First-principles data

Formula; Space group; Method; Remark; Result
sodium lithium nitride NaLi3N4; Cmmm, orthorhombic; DFT-r2SCAN; -; "volume of the unit cell 172.5 Å³; number of formula units Z 2; volume per atom 10.78 Å³"
Ca2FeIrO6; P21/c; r²SCAN+U; -; "unit cell volume 227.4 Å³; number of atoms in the cell 20"
ordered Cd0.5Zn0.5Te; R3m, rhombohedral; bond-order (force field); -; "volume of the unit cell (hexagonal axes, 12 atoms) 368.1 Å³; volume per atom 30.67 Å³"
cesium rubidium aluminum sulfide CsRbAl2S4; C2, monoclinic; DFT-r2SCAN; -; "cell volume V 481.0 Å³; number of formula units Z 2"
Hf-Zn compound HfZn7; Fm-3m, cubic; PET-OMat-S (machine-learned potential); -; "conventional cell volume 525.4 Å³; number of atoms in the cell 32"
ordered Ga0.75Al0.25P; Cm, monoclinic; PET-OMAD-S (machine-learned potential); -; conventional cell volume (16 atoms) 323.1 Å³
Mg8S7Se; P3m1; DFT (LDA); -; "cell volume 356.0 Å³; number of atoms in the cell 16"
europium zinc gallium oxide EuZnGaO4; R3m, rhombohedral; DFT-r2SCAN; -; unit cell volume (hexagonal axes, Z = 3) 266.5 Å³
Fe65Si63; Pm-3m; DFT-r2SCAN; -; unit-cell volume (128 atoms) 1298 Å³
Ca-Pd-Pt-Au compound CaPdPtAu4; I-4m2, tetragonal; r²SCAN-L; -; "cell volume 266.2 Å³; number of formula units Z 2"
Y3LuSc4In4O2; Amm2; DFT-PBEsol; doubtful: it relaxed to a cell whose proportions differ from the given one's by over 8%; volume of the unit cell (28 atoms) 602.1 Å³
Hg2MgSTe2; I-4m2; DFT (LDA); -; cell volume V (12 atoms) 358.3 Å³
InGa2NAsP; Cm, monoclinic; DFT-r2SCAN; -; conventional cell volume (Z = 2) 233.0 Å³
RbWSbO6; Ima2, orthorhombic; DFT-r2SCAN; -; cell volume (Z = 4) 545.8 Å³
lanthanum tungsten oxide LaWO4; Cmmm, orthorhombic; r²SCAN-L; -; "unit cell volume 174.3 Å³; number of formula units Z 2"
Mg-Al compound MgAl; R-3m, rhombohedral; PET-OMat-S (machine-learned potential); -; "conventional cell volume (hexagonal axes) 116.6 Å³; number of atoms in the cell 6; volume per atom 19.44 Å³"
Ge2SbSe3; P21/m; rVV10; -; cell volume V (12 atoms) 328.2 Å³
Zr-Pd-Ag compound ZrPd2Ag; I4/mmm, tetragonal; DFT-PBEsol; -; conventional cell volume (8 atoms) 130.2 Å³
gamma-nitrogen (N); -; CHGNet 0.3.0+D3(BJ) (machine-learned potential); -; "unit cell volume (4 atoms) 80.31 Å³; volume per atom 20.08 Å³"
Ag-Pd-Sn compound Ag5Pd5Sn2; Pmmm, orthorhombic; DFT-r2SCAN; -; "unit cell volume 203.4 Å³; number of atoms in the cell 12"
Sr3As4Te4; Pmn21; r²SCAN+rVV10; -; conventional cell volume (66 atoms) 2123 Å³
SnSb2Se3S; P21/m; r²SCAN+rVV10; -; volume of the conventional unit cell (Z = 8) 1516 Å³
Zr2Ni2Ga; Cmmm; SevenNet-l3i5 (machine-learned potential); -; cell volume (Z = 2) 162.6 Å³
zircon-type gadolinium arsenate; -; DFT-r2SCAN; -; "volume of the conventional unit cell 326.7 Å³; number of formula units Z 4; volume per atom 13.61 Å³"
GeB2O4; Ama2; DFT-r2SCAN; -; "conventional cell volume 253.7 Å³; number of atoms in the cell 28"
scandium titanium nitride ScTiN2; R-3m, rhombohedral; PET-OMat-S (machine-learned potential); -; "conventional cell volume (hexagonal axes, 12 atoms) 125.2 Å³; volume per atom 10.43 Å³"
F; Cmce; rev-vdW-DF2; -; "unit-cell volume 118.5 Å³; number of atoms in the cell 8"
Li-Mg-Hf-Co compound LiMg3Hf4Co6; Pm, monoclinic; DFT-r2SCAN; -; "unit-cell volume 218.3 Å³; number of atoms in the cell 14"
Si3C; Imm2, orthorhombic; CHGNet 0.3.0 (machine-learned potential); -; volume of the conventional unit cell (16 atoms) 234.6 Å³
potassium thallium chloride KTlCl4; I4_1/a, tetragonal; r²SCAN+rVV10; -; "cell volume 706.8 Å³; number of formula units Z 4"
HgCdSeTe; Pmm2, orthorhombic; DFT (LDA); -; "conventional cell volume 122.9 Å³; number of formula units Z 1"
Cr-W-Pt-Pd compound CrWPt8Pd2; Fmmm, orthorhombic; DFT-r2SCAN; -; "unit cell volume 721.9 Å³; number of atoms in the cell 48"